C$_{20}$H$_{32}$CoN$_6$O$_{12}$ [#2] by HSE06 hybrid DFT => calculated band-gap energy 2.7 eV
Zr3SeS2 [R32] by DFT (PBEsol) => Hill-averaged shear modulus G$_H$ 88.88 GPa, Young's modulus E in the Hill approximation 221.4 GPa, highest Gamma-point phonon wavenumber of the calculated cell 320.6 cm^-1, mixing energy relative to ZrS and ZrSe in the P-6m2 structure 20.62 meV per atom, Poisson's ratio ν$_H$ in the Hill approximation 0.245, polycrystalline P-wave velocity 6.413 km s⁻¹
LaRhGe$_2$ [#63] by r2SCAN meta-GGA => plasma energy ħω_p 4.6 eV, v$_F$,rms 0.62 ×10⁶ m/s, total density of states at E$_F$ (spin up + spin down) 0.43 per eV per atom, electron-phonon interaction constant λ$_{el}$-ph 0.58, electron–phonon transport coupling constant λ$_{tr}$ 0.56, phonon energy ħω where cumulative λ$_{tr}$(ω) reaches λ$_{tr}$/2 12 meV
Ga$_3$SbNAs$_3$ [#25], using the Ga$_3$AlNAs$_3$ cell parameters by HSE06 hybrid DFT => density of states N(E) averaged over approximately E$_F$ ± 0.2 eV 0.298 states/eV per atom
Nb$_3$Pd [#65] by r2SCAN meta-GGA => width of the hyperbolic region 0.00 eV, avg. Im ε$_{inter}$ for λ from 800 to 2500 nm 58
Ba$_3$Bi$_2$O$_6$ [#139] by r2SCAN meta-GGA => incompressibility 78 GPa
Ti2IrPd [P4/mmm] by r2SCAN meta-GGA => nearest-neighbour bond length d(Ti–Ir) 2.68 Å, nearest-neighbour bond length d(Ti–Pd) 2.80 Å
Sc$_3$Zr$_2$NbN$_6$ [#12] by r2SCAN meta-GGA => Im ε$_{inter}$ at ħω = 0.5 eV 48, Im ε$_{inter}$ at ħω = 0.75 eV 38, Im ε$_{inter}$ at ħω = 1 eV 14, Im ε$_{inter}$ at ħω = 1.25 eV 24, Im ε$_{inter}$ at ħω = 1.5 eV 11, Im ε$_{inter}$ at ħω = 2 eV 3.3